First-principles data

CuSn(NH₃)₂(OH)₆ (P-1) | HSE06 | sizes of the largest moments within atomic spheres (Cu) 0.73 μB